First-principles data

According to DFT (r2SCAN), ScCoGe3 (Cmmm) has a ρ of 6.38 g/cc, a decomposition energy (negative if stable) of 39 meV/atom, an E_coh of 4.46 eV per atom and a Fermi-level density of states of 0.50 per eV per atom.

At the DFT-PBEsol level, TiCd2 (P-3m1) shows a ρ of 7.99 g/cc, a decomposition energy (negative if stable) of 114 meV/atom and a Fermi-level density of states of 0.80 per eV per atom.

According to DFT (r2SCAN), Fe5AlSi4 (P4/mmm) has a ρ of 6.71 g/cc, a decomposition energy (negative if stable) of 18 meV/atom, an E_coh of 4.84 eV per atom and a Fermi-level density of states of 0.19 per eV per atom.

According to DFT (r2SCAN), Zr3Ru2Sn2 (I4/mmm) (spin-unpolarized) has a ρ of 8.23 g/cc, an E_coh of 5.58 eV per atom and a Fermi-level density of states of 0.738 per eV per atom.

According to DFT (r2SCAN), Ni2V8O15 (C2/c) has a ρ of 5.19 g/cc, a decomposition energy (negative if stable) of 24 meV/atom, an E_coh of 6.00 eV per atom and a Fermi-level density of states of 0.35 per eV per atom.

At the DFT-PBEsol level, CrFePt2 (Pmmn) (remark: doubtful) shows a ρ of 15.55 g/cc and an average nearest-neighbor distance of 2.617 Å.

At the a learned potential level, Sr0.49Si0.35La0.1Y0.06O0.903N0.351 glass shows a mass density of 4.253 g/cc, a number density n of 63.203 atoms/nm³ and an average coordination number of the cations of 5.627.

At the r2SCAN+rVV10 level, (Ta2O5)0.55(TiO2)0.45 glass (remark: a learned potential made the glass) shows a mass density of 6.71 g/cc.

At the DFT (r2SCAN) level, Ti2RhCu2Ge2Si2 (P4/nmm) shows a ρ of 6.88 g/cc, a decomposition energy (negative if stable) of 80 meV/atom, an E_coh of 4.87 eV per atom and a Fermi-level density of states of 0.39 per eV per atom.

According to DFT (r2SCAN), Ba3ScRhBi4 (Cm) has a ρ of 7.31 g/cc, a decomposition energy (negative if stable) of 62 meV/atom and a Fermi-level density of states of 0.29 per eV per atom.

At the a learned potential level, Si0.42Al0.3Mg0.15Y0.13O1.169N0.311 glass shows a mass density of 3.138 g/cc, a number density n of 80.595 atoms/nm³ and an average coordination number of the cations of 4.523.

According to r2SCAN+rVV10, amorphous Ga65In27Zn8 oxide (remark: a learned potential made the glass) has a mass density of 5.82 g/cc.